Simulation summary

- TiSiTe (P4/nmm), spin-orbit: if heavy: the Boltzmann equation for a metal (on r2SCAN's electron-phonon coupling, with PBEsol's spin-orbit correction) phonon-limited resistivity at 300 K in r2SCAN, with any correction for spin-orbit coupling 21.55 μΩ cm, phonon-limited resistivity at 300 K along the best direction 14.77 μΩ cm, ratio of the highest to the lowest resistivity by direction 17.80, mean free path of electrons at 300 K in r2SCAN, with any correction for spin-orbit coupling 13.2 nm, Drude lifetime of the electrons at 300 K in r2SCAN, with any correction for spin-orbit coupling 26.2 fs, resistivity at 300 K of a square wire 8 nm wide in r2SCAN, with any correction for spin-orbit coupling 35.7 μΩ cm
- BaMgZn12 (Fm-3c), spin-orbit: if heavy: phonons alone in r2SCAN, at 300 K phonon-limited resistivity at 300 K in r2SCAN, with any correction for spin-orbit coupling 24.09 μΩ cm, mean free path of electrons at 300 K in r2SCAN, with any correction for spin-orbit coupling 13.2 nm